Calculated properties

Within r2SCAN+D3(BJ), monoclinic Sr₂SeBr₂ (C2/m) is found to have a unit cell volume (Z = 2) of 340.8 Å³ and a volume per atom of 34.08 Å³.
Within PET-MAD-S 1.6 (machine-learned potential), Ti2MoRu4Ag (P4/mmm) is found to have a unit cell volume (Z = 1) of 117.4 Å³.
NaCl-type lanthanum monotelluride was studied in PBEsol+SOC, where its unit cell volume (Z = 4) equals 260.9 Å³.
gaspéite (nickel carbonate) was studied in DFT-PBE, where its unit cell volume (hexagonal axes) equals 276.5 Å³ and its number of atoms in the cell equals 30.
Within DFT-r2SCAN, PuAs (Fm-3m) is found to have a unit cell volume of 205.8 Å³ and a number of atoms in the cell of 8.
triclinic Mg₃Mn₂Ti₅N₁₀ (P-1) was studied in DFT-r2SCAN, where its unit cell volume equals 197.2 Å³ and its number of atoms in the cell equals 20.
monoclinic CrUS₄ (P2/m) was studied in r2SCAN+rVV10, where its unit cell volume equals 134.8 Å³ and its number of atoms in the cell equals 6.
orthorhombic Cu₇O₈ (Cmmm) was studied in DFT-r2SCAN, where its unit cell volume (Z = 2) equals 337.8 Å³.
Within DFT-r2SCAN, tetragonal ordered Hg₀.₇₅Zn₀.₂₅Te (I-42m) is found to have a unit cell volume of 537.3 Å³ and a number of atoms in the cell of 16.
trigonal InAlPSb (P3m1) was studied in PET-OMat-S (machine-learned potential), where its unit cell volume equals 111.8 Å³, its number of atoms in the cell equals 4 and its volume per atom equals 27.95 Å³.
Within r2SCAN+rVV10, Mg2AsBr (R3m) is found to have a unit cell volume (hexagonal axes, 12 atoms) of 338.2 Å³.
Within PET-OMat-S (machine-learned potential), tetragonal Tl₂SCl₄Br₂ (I4/mmm) is found to have a unit cell volume of 527.5 Å³ and a number of atoms in the cell of 18.
Within DFT-PBEsol, LaNiRuSn2 (P4/nmm) is found to have a unit cell volume of 204.5 Å³, a number of atoms in the cell of 10 and a volume per atom of 20.45 Å³.
Within DFT-PBEsol, cubic CoGa₂ (Fm-3m) is found to have a unit cell volume (Z = 4) of 174.4 Å³.
Within r2SCAN+rVV10, rhombohedral ScMgGeP₃ (R3m) is found to have a unit cell volume (hexagonal axes) of 376.9 Å³ and a number of formula units Z of 3.
Within DFT-r2SCAN, Cd3STe2 (Imm2) is found to have a unit cell volume (12 atoms) of 379.9 Å³ and a volume per atom of 31.66 Å³.